Task: estimate the DFT (r2SCAN) result for tetragonal SnNi2LaAs [P4/nmm].
Answer: field gradient Vzz (La) -2.60 ×10²¹ V/m², field gradient's asymmetry (La) 0.00, quadrupole coupling size (La) 12.9 MHz, highest NQR line (La) 2.77 MHz, field gradient Vzz (Sn) 3.49 ×10²¹ V/m² and field gradient's asymmetry (Sn) 0.00

Task: estimate the r²SCAN+U result for MnInF6 [P-1].
Answer: energy above hull 20 meV/atom and density 4.38 g/cm³

Task: estimate the r²SCAN + spin-orbit coupling result for holes in CaNb2O6 [C2/m].
Answer: Seebeck coefficient at 300 K (doping 1e+18 per cm³) 642 μV/K, Seebeck coefficient at 300 K (doping 1e+19 per cm³) 444 μV/K, Seebeck coefficient at 300 K (doping 1e+20 per cm³) 252 μV/K and Seebeck coefficient at 300 K (doping 1e+21 per cm³) 108 μV/K

Q: What does DFT (r2SCAN) give for LaPuO2Te [I4mm]?
A: The energy above hull is 3 meV/atom, the cohesive energy is 6.13 eV/atom, the density is 8.38 g/cm³ and the formation energy with spin-orbit coupling is -3.094 eV/atom.

Q: What does r²SCAN+rVV10 give for rhombohedral AuBa2P [R-3m]?
A: The shear modulus is 15.8 GPa, the Young's modulus is 40.4 GPa, the Poisson ratio is 0.28, the density is 5.82 g/cm³, the hydrostatic bulk modulus is 29.9 GPa and the universal anisotropy index is 1.9.

Q: What does r²SCAN with HSE06 band edges give for the Vac_Cd defect in monoclinic CdSiAsP [Cc]?
A: The zero phonon line (electron capture at charge +2) is 1.37 eV, the relaxation energy (electron capture at charge +2) is 0.45 eV, the emission peak if radiative (electron capture at charge +2) is 0.92 eV and the emission width at 300 K (electron capture at charge +2) is 0.37 eV.

Task: estimate the DFT (r2SCAN) result for ScC8 [P6/mmm].
Answer: energy of formation 0.01 eV per atom

Q: What does r²SCAN with HSE06 band edges give for a vanadium antisite on the Al site in monoclinic V3AlO9 [C2/c] (remark: further charges may be stable)?
A: The unpaired electrons (charge +2) is 0.00, the unpaired electrons (charge +1) is 1 and the unpaired electrons (charge 0) is 2.